Computed values

Q: What does r2SCAN+U give for NiF₂ in Pbcn?
A: The nickel electric field gradient (V_zz) is 0.44 ×10²¹ V/m², the electric field gradient asymmetry η at the nickel nucleus is 0.13, the Ni quadrupolar coupling constant C_Q (absolute value) is 1.72 MHz, the highest Ni NQR frequency is 0.864 MHz, the fluorine electric field gradient (V_zz) is -9.38 ×10²¹ V/m² and the electric field gradient asymmetry η at the fluorine nucleus is 0.53.

Task: estimate the r2SCAN result for RhNi₄Ca₂Ge₃ in P-4m2.
Answer: calcium electric field gradient (V_zz) -0.68 ×10²¹ V/m², electric field gradient asymmetry η at the calcium nucleus 0.27, Ca quadrupolar coupling constant C_Q (absolute value) 0.668 MHz, highest Ca NQR frequency 0.142 MHz, rhodium electric field gradient (V_zz) -0.40 ×10²¹ V/m² and electric field gradient asymmetry η at the rhodium nucleus 0.00

Task: estimate the r2SCAN+rVV10 result for RhNaCl₄ in C2/c.
Answer: sodium electric field gradient (V_zz) 0.51 ×10²¹ V/m², electric field gradient asymmetry η at the sodium nucleus 0.78, Na quadrupolar coupling constant C_Q (absolute value) 1.28 MHz, highest Na NQR frequency 0.704 MHz, rhodium electric field gradient (V_zz) 1.92 ×10²¹ V/m² and electric field gradient asymmetry η at the rhodium nucleus 0.00

Q: What does r2SCAN give for Cr₂La₂C₂N in C2/m?
A: The lanthanum electric field gradient (V_zz) is -12.2 ×10²¹ V/m², the electric field gradient asymmetry η at the lanthanum nucleus is 0.71, the La quadrupolar coupling constant C_Q (absolute value) is 60.8 MHz, the highest La NQR frequency is 12.3 MHz, the chromium electric field gradient (V_zz) is -3.52 ×10²¹ V/m² and the electric field gradient asymmetry η at the chromium nucleus is 0.47.

Q: What does r2SCAN+rVV10 give for ReAg₂KBr₈ in P-1?
A: The rhenium electric field gradient (V_zz) is -8.48 ×10²¹ V/m², the electric field gradient asymmetry η at the rhenium nucleus is 0.98, the Re quadrupolar coupling constant C_Q (absolute value) is 398 MHz and the highest Re NQR frequency is 105 MHz.

Q: What does r2SCAN give for InNi₂Nd in Pmma?
A: The indium electric field gradient (V_zz) is 5.83 ×10²¹ V/m², the electric field gradient asymmetry η at the indium nucleus is 0.06, the In quadrupolar coupling constant C_Q (absolute value) is 109 MHz and the highest In NQR frequency is 18.1 MHz.

Task: estimate the r2SCAN+rVV10 result for C₁₆H₃₈Cl₂CuN₆O₈ in P-1.
Answer: copper electric field gradient (V_zz) -3.02 ×10²¹ V/m², electric field gradient asymmetry η at the copper nucleus 0.24, Cu quadrupolar coupling constant C_Q (absolute value) 16.0 MHz, highest Cu NQR frequency 8.10 MHz, chlorine electric field gradient (V_zz) -0.50 ×10²¹ V/m² and electric field gradient asymmetry η at the chlorine nucleus 0.69

Task: estimate the r2SCAN+U+rVV10 result for Ti₂RbCl₈ in P-1.
Answer: rubidium electric field gradient (V_zz) -1.52 ×10²¹ V/m², electric field gradient asymmetry η at the rubidium nucleus 0.09, Rb quadrupolar coupling constant C_Q (absolute value) 4.90 MHz, highest Rb NQR frequency 2.45 MHz, titanium electric field gradient (V_zz) 3.65 ×10²¹ V/m² and electric field gradient asymmetry η at the titanium nucleus 0.63

Q: What does r2SCAN give for SnGaTi₄ in C2/m?
A: The gallium electric field gradient (V_zz) is 7.87 ×10²¹ V/m², the electric field gradient asymmetry η at the gallium nucleus is 0.20, the Ga quadrupolar coupling constant C_Q (absolute value) is 32.5 MHz, the highest Ga NQR frequency is 16.4 MHz, the tin electric field gradient (V_zz) is 9.86 ×10²¹ V/m² and the electric field gradient asymmetry η at the tin nucleus is 0.12.

Q: What does r2SCAN give for Ni₂ScYSi₄ in Amm2?
A: The yttrium electric field gradient (V_zz) is 5.04 ×10²¹ V/m², the electric field gradient asymmetry η at the yttrium nucleus is 0.20, the scandium electric field gradient (V_zz) is 1.58 ×10²¹ V/m², the electric field gradient asymmetry η at the scandium nucleus is 0.29, the Sc quadrupolar coupling constant C_Q (absolute value) is 8.40 MHz and the highest Sc NQR frequency is 1.78 MHz.

Task: estimate the r2SCAN result for K4OsO4 in C2/m.
Answer: oxygen electric field gradient (V_zz) -2.20 ×10²¹ V/m², O quadrupolar coupling constant C_Q (absolute value) 1.36 MHz and highest O NQR frequency 0.405 MHz

Task: estimate the r2SCAN+rVV10 result for V₃CrS₈ in P-6m2.
Answer: chromium electric field gradient (V_zz) -5.48 ×10²¹ V/m², electric field gradient asymmetry η at the chromium nucleus 0.00, Cr quadrupolar coupling constant C_Q (absolute value) 19.9 MHz and highest Cr NQR frequency 9.94 MHz

Q: What does r2SCAN give for Ca₂O₂H₂IBr in Cm?
A: The iodine electric field gradient (V_zz) is -6.24 ×10²¹ V/m², the electric field gradient asymmetry η at the iodine nucleus is 0.99, the I quadrupolar coupling constant C_Q (absolute value) is 104 MHz, the highest I NQR frequency is 27.5 MHz, the bromine electric field gradient (V_zz) is 0.89 ×10²¹ V/m² and the electric field gradient asymmetry η at the bromine nucleus is 0.86.

Task: estimate the r2SCAN result for K₂SnF₆·H₂O in Fddd.
Answer: tin electric field gradient (V_zz) 4.32 ×10²¹ V/m², electric field gradient asymmetry η at the tin nucleus 0.36, oxygen electric field gradient (V_zz) -16.1 ×10²¹ V/m², electric field gradient asymmetry η at the oxygen nucleus 0.83, O quadrupolar coupling constant C_Q (absolute value) 9.94 MHz and highest O NQR frequency 2.70 MHz

Task: estimate the r2SCAN result for Fr2Pb(NO3)2Cl2 in I41/amd.
Answer: francium electric field gradient (V_zz) -20.8 ×10²¹ V/m², electric field gradient asymmetry η at the francium nucleus 0.39, lead electric field gradient (V_zz) 11.1 ×10²¹ V/m², electric field gradient asymmetry η at the lead nucleus 0.00, nitrogen electric field gradient (V_zz) 0.27 ×10²¹ V/m² and electric field gradient asymmetry η at the nitrogen nucleus 0.19

Q: What does r2SCAN give for BaPt5Au7 in Imm2?
A: The barium electric field gradient (V_zz) is 1.98 ×10²¹ V/m², the electric field gradient asymmetry η at the barium nucleus is 0.07, the Ba quadrupolar coupling constant C_Q (absolute value) is 11.3 MHz and the highest Ba NQR frequency is 5.65 MHz.

Task: estimate the r2SCAN result for ZnPd₃Ca₂As₄ in P-4m2.
Answer: calcium electric field gradient (V_zz) 1.05 ×10²¹ V/m², electric field gradient asymmetry η at the calcium nucleus 0.25, Ca quadrupolar coupling constant C_Q (absolute value) 1.03 MHz, highest Ca NQR frequency 0.220 MHz, zinc electric field gradient (V_zz) -0.42 ×10²¹ V/m² and electric field gradient asymmetry η at the zinc nucleus 0.00

Task: estimate the r2SCAN+U result for CoRa₃O₅ in I4/mcm.
Answer: cobalt electric field gradient (V_zz) -2.21 ×10²¹ V/m², electric field gradient asymmetry η at the cobalt nucleus 0.00, Co quadrupolar coupling constant C_Q (absolute value) 22.4 MHz and highest Co NQR frequency 4.81 MHz

Task: estimate the r2SCAN+U result for CrFeRb₂F₆ in I4/mmm.
Answer: chromium electric field gradient (V_zz) -4.04 ×10²¹ V/m², electric field gradient asymmetry η at the chromium nucleus 0.00, Cr quadrupolar coupling constant C_Q (absolute value) 14.6 MHz and highest Cr NQR frequency 7.32 MHz

Task: estimate the r2SCAN result for La2CuZnO6 in R-3.
Answer: lanthanum electric field gradient (V_zz) 6.52 ×10²¹ V/m², electric field gradient asymmetry η at the lanthanum nucleus 0.00, La quadrupolar coupling constant C_Q (absolute value) 32.5 MHz, highest La NQR frequency 6.95 MHz, copper electric field gradient (V_zz) -0.22 ×10²¹ V/m² and electric field gradient asymmetry η at the copper nucleus 0.00

Task: estimate the r2SCAN result for Ir₂MgSc₃ in P4/mmm.
Answer: magnesium electric field gradient (V_zz) -0.97 ×10²¹ V/m², electric field gradient asymmetry η at the magnesium nucleus 0.00, Mg quadrupolar coupling constant C_Q (absolute value) 4.66 MHz and highest Mg NQR frequency 1.40 MHz

Task: estimate the r2SCAN result for Al₃Ni in P4₂/n.
Answer: nickel electric field gradient (V_zz) -1.03 ×10²¹ V/m², electric field gradient asymmetry η at the nickel nucleus 0.88, Ni quadrupolar coupling constant C_Q (absolute value) 4.03 MHz and highest Ni NQR frequency 2.26 MHz

Q: What does r2SCAN give for Ca2Rh2Zn in C2/c?
A: The calcium electric field gradient (V_zz) is 2.94 ×10²¹ V/m², the electric field gradient asymmetry η at the calcium nucleus is 0.65, the Ca quadrupolar coupling constant C_Q (absolute value) is 2.90 MHz, the highest Ca NQR frequency is 0.594 MHz, the rhodium electric field gradient (V_zz) is -7.41 ×10²¹ V/m² and the electric field gradient asymmetry η at the rhodium nucleus is 0.27.

Q: What does r2SCAN+rVV10 give for La₃AsTe₂ in C2/m?
A: The arsenic electric field gradient (V_zz) is 0.58 ×10²¹ V/m², the electric field gradient asymmetry η at the arsenic nucleus is 0.39, the As quadrupolar coupling constant C_Q (absolute value) is 4.37 MHz and the highest As NQR frequency is 2.24 MHz.